DFT results

Compound  Symmetry  Method  Remark  Result
Co3B  No. 82  r²SCAN  -  total spin moment 4.5 μB per formula unit
VWSe3Te  No. 156  r2SCAN+D3(BJ)  another spin order may be lower  magnetic moment per formula unit 0.98 μB